Calculated properties

Crystal & Space group & System & Theory & Result \\
\hline
YZrNbN$_{3}$ & No. 11 & - & DFT-r2SCAN & volume 12 Å³/atom \\
Sc$_{3}$In$_{3}$ZrSe$_{8}$ & No. 166 & Al$_{\mathrm{Zr}}$ & DFT-HSE06 & transition level above valence band (0/-1) 0.00 eV; transition level below conduction band (0/-1) 0.29 eV \\
CuV$_{2}$O$_{6}$ (copper(II) metavanadate) & No. 2 & (011) face, terminated by O over V & DFT-r2SCAN & surface energy 0.6 J/m2 \\
TiGeF6 & Fm-3m & - & r²SCAN+U & electron density of states mass 28 m_e; effective density of conduction states at 300 K 3.7e+21 per cm³; distance to the next conduction band 0.00 eV; hole mass 0.68 m_e; hole density of states mass 1.7 m_e; effective density of valence states at 300 K 5.6e+19 per cm³ \\
ScVF$_{7}$ & No. 63 & - & r²SCAN+U & mean Bader charge (Sc) 2.31 e; mean Bader charge (V) 2.47 e; mean Bader charge (F) -0.68 e \\
Pt$_{4}$SiB & No. 12 & - & DFT-r2SCAN & elastic constant (C44) 17.0 GPa; elastic constant (C55) 27.4 GPa; elastic constant (C66) 38.9 GPa; elastic constant (C15) 35.9 GPa; elastic constant (C25) 23.7 GPa; elastic constant (C35) -13.7 GPa \\
Ga2MoO5 & P2/c & - & DFT-r2SCAN & net moment 0.0 μB/atom \\
TmNiGa$_{4}$ (112) surface & No. 63 & terminated by Ga over Ni & DFT-r2SCAN & surface energy 1.1 J/m2 \\
BaSr(SO$_{3}$)$_{2}$ & No. 15 & - & DFT-r2SCAN & energy above hull 121 meV/atom; cohesive energy 5.00 eV/atom; density 4.02 g/cm³ \\
TlCuUS$_{3}$ & No. 63 & - & DFT-r2SCAN & net moment 0.3 μB/atom \\
orthorhombic Sr$_{3}$P$_{4}$(010) on an orthorhombic GeS(100) substrate & - & - & r²SCAN+rVV10 & work of separation 0.65 J/m²; shortest distance across 2.52 Å; interface dipole -1.51 eV \\
TlBaIO$_{6}$ & No. 163 & - & DFT-r2SCAN & energy above hull 0.0 meV/atom; cohesive energy 3.70 eV/atom; density 6.22 g/cm³; formation energy with spin-orbit coupling -1.186 eV/atom \\
1L-PbFI/1L-TiNBr & - & - & r²SCAN+rVV10 & binding energy 9.90 meV/Å²; spacing 3.642 Å; interface dipole -0.015 eV \\
Lu2NS & P63/mmc & - & anisotropic Eliashberg theory in PBEsol & superconducting temperature by anisotropic Eliashberg theory 0.2 K \\
La$_{2}$AuZn$_{3}$ & No. 69 & - & DFT-r2SCAN & mean Bader basin volume (La) 23.0 Å³; mean Bader basin volume (Au) 28.8 Å³; mean Bader basin volume (Zn) 21.0 Å³ \\
Sr$_{2}$Cu$_{2}$CoO$_{2}$Se$_{2}$ (101) surface & No. 139 & terminated by half a plane of Sr over O, from the bulk band edges & DFT-r2SCAN & surface electron affinity 1.3 eV \\